Simulation summary

When a random mixed crystal of (BaxSr1−x)2In2O5 (x = 0.25) (Ima2) is calculated with DFT (r2SCAN), the ΔH_mix is 3.0 meV atom⁻¹, the regular-solution coefficient of the mixing energy is 0.073 eV per shared site, the mass per unit volume is 5.89 g/cm^3 and the V/V_Vegard − 1 is 0.1 %.
We ran r²SCAN+U on a random mixed crystal of Ta2V0.25Ni0.75O6 (P4_2/mnm) and found that its ΔH_mix is 0.4 meV atom⁻¹, its regular-solution coefficient of the mixing energy is 0.020 eV per shared site, its mass per unit volume is 8.33 g/cm^3 and its V/V_Vegard − 1 is 0.0 %.